Simulation summary

We ran DFT-r2SCAN on orthorhombic CaInAlS₄ (Cmcm) and found that its bandgap pressure coefficient αP is 31.2 meV/GPa, its calculated slope of Eg versus the natural logarithm of volume is -1.74 eV, its calculated hydrostatic deformation potential of the lowest direct gap (dE/d ln V) is -1.74 eV and its bulk modulus is 55.8 GPa.
When tetragonal TaMn₄Ni₁₅ (P4/mmm) is calculated with DFT-r2SCAN, the formation energy is -0.23 eV per atom.
We ran DFT-PBEsol on orthorhombic Y₂ZrScP₂ (Immm) ((001)-plane biaxial strain: +0.8%) and found that its wavenumber of the lowest-lying optical phonon at the Brillouin zone centre (negative if imaginary) is 120.6 cm⁻¹.
We ran r2SCAN with HSE06 band edges on Mg replacing Sc in rhombohedral Sc₆TeO₁₂ (R-3) (Δμ at the growth limit of lowest defect ΔHf) (remark: further charges may be stable) and found that its formation energy with the Fermi level at midgap is 0.25 eV.
We ran DFT-r2SCAN on Pd2Zn13 (C2/m) and found that its nearest-neighbour spacing d(Zn–Zn) is 2.54 Å and its Pd–Zn nearest-neighbor distance is 2.63 Å.
We ran r2SCAN+rVV10 on tetragonal Sc₅Bi₄ (I4/m) and found that its Sc–Bi nearest-neighbor distance is 2.94 Å.
We ran rMS-RPBEl on cubic MnGa₄ (Im-3m) and found that its magnetization M is 0.00 μ_B/atom.
We ran DD-RSH-CAM on Mg replacing Ga in luzonite-type In₃GaAs₄ (P-43m) and found that its trap level Et − Ev (0/−) is 0.03 eV and its trap depth Ec − Et (0/−) is 0.64 eV.